{"compound": "MgCaF4", "space_group": "C2/c", "method": "r2SCAN", "bulk modulus [GPa]": 85}
{"compound": "YGaS3", "space_group": "Ama2", "system": "interstitial Ga", "method": "r2SCAN+rVV10 with HSE06 band edges", "remark": "further charges may be stable", "emission width at 300 K (electron capture at charge +3) [eV]": 0.51}
{"compound": "MgGa2Al", "space_group": "Pnma", "method": "r2SCAN", "remark": "metallic, and in good metals electrons carry most of the heat", "bulk over shear modulus": 2.47, "longitudinal sound speed [km/s]": 4.79, "transverse sound speed [km/s]": 2.45, "mean sound speed [km/s]": 2.75, "Debye temperature [K]": 312, "minimum lattice thermal conductivity [W/(m K)]": 0.78}
{"compound": "Ir(001) on CeO2(111) (fluorite structure)", "method": "r2SCAN+rVV10 with HSE06 band edges", "electron barrier [eV]": 0.92}